rhombohedral Li$_4$CeY$_3$Se$_8$ in R$\bar{3}$m; r²SCAN; in-plane electron effective mass m*$_{ab}$ 0.53 m_0; conduction-band effective mass along c 0.64 m_0
rhombohedral Li$_3$Cr$_3$GeO$_8$ in R$\bar{3}$m; r2SCAN+U; in-plane electron effective mass m*$_{ab}$ 1.9 m_0
monoclinic SrZrSi$_2$O$_7$ in P2$_1$/c; r²SCAN; conduction-band effective mass along b 5.6 m_0; electron effective mass at 3° from the c axis 6.1 m_0; effective electron mass at 3° to the a* axis 35 m_0
BaGa2O3S in Imm2; r²SCAN; conduction-band effective mass along c 0.36 m_0; conduction-band effective mass along b 0.36 m_0; electron effective mass along a 0.40 m_0
CsBaPSe4 in P21/m; r2SCAN+rVV10; conduction-band effective mass along b 0.49 m_0; electron effective mass at 16° from the c axis 0.79 m_0; effective electron mass at 16° to the a* axis 1.2 m_0
monoclinic Ti$_2$CoIrAs$_2$ in Pm; r²SCAN; electron effective mass in a direction tilted 2 degrees from the a axis 1.9 m_0; conduction-band effective mass along b 2.9 m_0; m$_e$* (2° from c*) 10 m_0
triclinic C$_{13}$H$_{12}$N$_2$O$_3$ in P$\bar{1}$; r2SCAN+rVV10; electron effective mass in a direction tilted 12 degrees from the a axis 1.7 m_0; electron effective mass at 13° from the b axis 3.7 m_0
monoclinic NbP$_4$O$_{12}$ in C2/c; r²SCAN; effective mass of electrons in the [10$\bar{1}$] direction 28 m_0; conduction-band effective mass along b 36 m_0; effective electron mass at 10° to the [101] direction 50 m_0